Calculations on tetragonal Co2NiPt [I-4m2] with r²SCAN yield a ħω_p of 6.37 eV, an RMS Fermi velocity of 5.26 ×10⁵ m/s, a figure of merit ρ_0λ of 7.67 ×10⁻¹⁶ Ω m², an ω_p,min of 6.19 eV, a Drude plasma energy (maximum over directions) of 6.71 eV and a product of bulk resistivity and mean free path (ρ_0λ) along the optimal axis of 6.86 ×10⁻¹⁶ Ω m².

Calculations on triclinic Ba3TiTa2O9 [P-1] with r2SCAN+U yield a ħω_p of 0.32 eV, an RMS Fermi velocity of 1.41 ×10⁵ m/s, a figure of merit ρ_0λ of 789 ×10⁻¹⁶ Ω m², an ω_p,min of 0.29 eV, a Drude plasma energy (maximum over directions) of 0.34 eV and a product of bulk resistivity and mean free path (ρ_0λ) along the optimal axis of 615 ×10⁻¹⁶ Ω m².